r²SCAN run on barium vanadium sulfide (space group Cmc21) (remark: doubtful: this method may have relaxed the cell to another structure than the given one) finished: unit cell volume (Z = 4) = 466.8 Å³
PBE run on BN4ScY2 (space group Pmm2) finished: volume of the conventional unit cell = 112.1 Å³, number of formula units Z = 1, volume per atom = 14.01 Å³
PBEsol run on HfLa4O10Zr (space group Amm2) finished: unit cell volume (32 atoms) = 552.3 Å³
r²SCAN run on Ag3F7Ge (space group Cm) finished: unit-cell volume = 306.7 Å³, number of atoms in the cell = 22
r²SCAN run on CoCuPdPt (space group F-43m) finished: unit cell volume = 213.4 Å³, number of atoms in the cell = 16
optB86b-vdW run on C11b CuHf2 finished: unit cell volume (Z = 2) = 110.0 Å³
CHGNet 0.3.0 (machine-learned potential) run on InY2Zn (space group Fm-3m) finished: cell volume = 402.2 Å³, number of atoms in the cell = 16
r2SCAN+U run on Co3FeLi4O16P4 (space group Pm) finished: volume of the conventional unit cell = 285.3 Å³, number of atoms in the cell = 28, volume per atom = 10.19 Å³
rSCAN run on 4H-zinc sulphide finished: cell volume = 156.3 Å³, number of formula units Z = 4, volume per atom = 19.53 Å³
r2SCAN+U run on K2MgV2O7 (space group P42/mnm) finished: unit cell volume = 795.8 Å³, number of atoms in the cell = 48, volume per atom = 16.58 Å³
r²SCAN run on Cu4Na2S3 (space group C2/m) finished: unit cell volume (36 atoms) = 588.2 Å³
PBE run on sodium gadolinium fluoride (space group I41/amd) finished: unit cell volume = 339.8 Å³, number of atoms in the cell = 24, volume per atom = 14.16 Å³
r²SCAN run on Ag2BiCuO4 (space group P1) finished: unit cell volume (8 atoms) = 120.2 Å³
PBEsol run on Pt (space group Fm-3m) finished: conventional cell volume = 60.25 Å³, number of atoms in the cell = 4, volume per atom = 15.06 Å³
r²SCAN run on CaMgMo2N4 (space group P-3m1) finished: cell volume V (Z = 1) = 83.36 Å³
HSE12s+SOC run on Al8YZr3 (space group P3m1) finished: conventional cell volume (12 atoms) = 218.1 Å³
r²SCAN run on LuO3RbZn (space group Cmcm) finished: volume of the conventional unit cell = 395.0 Å³, number of atoms in the cell = 24, volume per atom = 16.46 Å³
r2SCAN+rVV10 run on Cs10Fe2O3Se5 (space group P-3m1) finished: conventional cell volume (20 atoms) = 759.0 Å³
r²SCAN run on S2SeTeZn4 (space group Cm) finished: unit cell volume = 356.7 Å³, number of formula units Z = 2, volume per atom = 22.29 Å³
BEEF-vdW run on OPoSr2 (space group P4/nmm) finished: cell volume V = 236.4 Å³, number of atoms in the cell = 8
AM05 run on AgScSrTe3 (space group Cmcm) finished: unit-cell volume (24 atoms) = 676.3 Å³
EAM (force field) run on CoPd (space group P-6m2) finished: volume of the conventional unit cell (2 atoms) = 26.38 Å³
PBEsol run on O6OsRe (space group P4/mmm) finished: cell volume = 104.5 Å³, number of formula units Z = 1
PBEsol run on rutile lead(IV) oxide finished: unit-cell volume = 85.16 Å³, number of atoms in the cell = 6
r2SCAN+U run on Li2NiO4Ti (space group I4/mmm) finished: unit cell volume = 136.2 Å³, number of atoms in the cell = 16
HSE06 run on CrCuTe4 (space group P2/m) finished: unit-cell volume = 162.1 Å³, number of formula units Z = 1
r²SCAN run on NbP2V (space group P-3m1) finished: volume of the unit cell (Z = 1) = 58.74 Å³
r²SCAN run on B16Hg2Ta3V6 (space group R-3m) finished: unit cell volume (hexagonal axes) = 760.6 Å³, number of atoms in the cell = 81, volume per atom = 9.390 Å³
HSE06 run on YCuSe2 (space group C2/m) finished: unit cell volume = 376.6 Å³, number of formula units Z = 4
r²SCAN run on BaInGa3 (space group I4mm) finished: unit cell volume = 244.7 Å³, number of atoms in the cell = 10, volume per atom = 24.47 Å³
r²SCAN run on MgMnCu4Zn2 (space group P4/mmm) finished: cell volume V (Z = 1) = 105.6 Å³
PBEsol run on CoRhV6 (space group Pm-3) finished: unit cell volume = 101.0 Å³, number of atoms in the cell = 8